First-principles data

HfSiC2 (space group P3m1) | PW91 | conventional cell volume: 106.6 Å³ | number of formula units Z: 2
BaNiGa2 (space group R-3m) | r²SCAN | conventional cell volume (hexagonal axes, 12 atoms): 271.8 Å³
TaMo5 (space group P2/m) | PET-OMAD-S (machine-learned potential) | conventional cell volume: 94.00 Å³ | number of formula units Z: 1
Mn (space group R-3m) | PET-OMAD-S (machine-learned potential) | conventional cell volume (hexagonal axes): 92.92 Å³ | number of atoms in the cell: 9